Computed values

Compound; Space group; Method; Remark; Result
Ta2Co12AlGa; I4/mmm, no. 139; PET-OMat-S (machine-learned potential); -; "unit cell volume 375.2 Å³; number of formula units Z 2; volume per atom 11.72 Å³"
TaTi; Pm-3m, no. 221; optB88-vdW; -; unit cell volume (2 atoms) 34.80 Å³
WNbMo4; P-3m1, no. 164; r²SCAN+rVV10; -; unit cell volume (6 atoms) 95.44 Å³
K2Ni3O6(O2); P-1, no. 2; r²SCAN+U; -; "unit-cell volume 188.1 Å³; number of formula units Z 1"
AuAl; P6_3/mmc, no. 194; DFT-LDA; -; "cell volume V 71.25 Å³; number of atoms in the cell 4"
HgPb2Sn2Te5; Imm2; r²SCAN; -; "volume of the conventional unit cell 649.1 Å³; number of formula units Z 2; volume per atom 32.45 Å³"
Rh2ZnSi; P4/mmm, no. 123; r²SCAN; -; cell volume (Z = 1) 51.84 Å³
TiPt7Si5Ge3; Pm; PET-OMat-S (machine-learned potential); -; unit cell volume (16 atoms) 256.0 Å³
Ge2S3Te; P3m1, no. 156; r²SCAN+rVV10; -; "cell volume V 129.5 Å³; number of formula units Z 1; volume per atom 21.59 Å³"
Mg2NiZnSn2; R3m; PET-OMat-S (machine-learned potential); -; "unit-cell volume (hexagonal axes) 371.0 Å³; number of atoms in the cell 18"
Co3O4; Fd-3m; GGA-PBE; not the ground state; "cell volume V 531.5 Å³; number of formula units Z 8"
L21 Pd2ZrIn; -; r²SCAN; -; conventional cell volume (16 atoms) 285.0 Å³